First-principles data

According to HSE06 + SOC, p-type carriers in rhombohedral ordered Hg₀.₅Zn₀.₅O [R-3m] has a highest power factor over relaxation time (300 K) of 51 ×10¹⁰ W/(m K² s), a highest power factor over relaxation time (600 K) of 100 ×10¹⁰ W/(m K² s) and a highest power factor over relaxation time (900 K) of 130 ×10¹⁰ W/(m K² s). At the r2SCAN level, chalcopyrite P₂SnZn shows a density of 4.52 g/cm³, an energy above competing phases of -26 meV/atom and a cohesive energy of 3.15 eV/atom. Experimentally, it has a density of 4.527 g/cm³ (chalcopyrite, X-ray). According to r2SCAN+U+rVV10, triclinic AgBr₁₃Mo₆ [P-1] has an electrons per atom (filled shells, Ag 4d) of 9.9, a band centre from the valence band top (filled shells, Ag 4d) of -2.08 eV, an electrons per atom (filled shells, Mo 4d) of 5.0, a band centre from the valence band top (filled shells, Mo 4d) of -2.53 eV, an electrons per atom (filled shells, Br 4p) of 5.3 and a band centre from the valence band top (filled shells, Br 4p) of -3.06 eV. According to OFR2, orthorhombic FeSn₂ [Fddd] (spins alternating (010) planes) has a density of states within about 0.4 eV of the Fermi level of 0.692 states/eV per atom and a largest spin moment on one atom of 1.544 μB. In experiments on FeSn2 (C16 (CuAl2 type), I4/mcm), the ordered moment is 1.64 μB (for Fe, 5 K). At the r2SCAN level, orthorhombic ordered Sr₂.₅Ca₀.₅AlO₄F [Fmm2] shows a hole mass (along b) of 1.5 m_e, a hole mass (along a) of 2.1 m_e and a hole mass (along c) of 3.4 m_e. According to r2SCAN, rhombohedral F₆MgTi [R-3] (at 600 K) has a median free path (heat carriers) of 1.5 nm, a median speed (heat carriers) of 2.6 km/s and a median lifetime (heat carriers) of 0.71 ps. According to r2SCAN+U, MnInCr2O6 [P1] (at 300 K) has a cubic forces at classical thermal displacements percent of harmonic of 15, a four phonon percent of heat carrying phonons scattering of 2 and a tunnelling percent of conductivity of 3. According to r2SCAN, monoclinic LiO₆Sc₂Ta [P2₁/c] (remark: doubtful: two programs disagree under PBEsol) has a hole mass (harmonic mean over directions) of 3.796 m_e.